Calculated properties

PBEsol run on hexagonal InFeO₃ [P6₃/mmc], under 12 GPa (remark: not the ground state; doubtful) finished: softest optical mode frequency at q = 0 (negative if unstable) = 82.86 cm^-1
PBEsol run on KLaSe2 [R-3m] finished: softest optical mode frequency at q = 0 (negative if unstable) = 92.63 cm^-1